Computed values

Within r2SCAN+U, MnLiP₂O₇ (C2) is found to have an electron effective mass of 1.00 m_e.
Within r2SCAN+U, V₃O₅F (Pmn2₁) is found to have an electron effective mass of 3.50 m_e.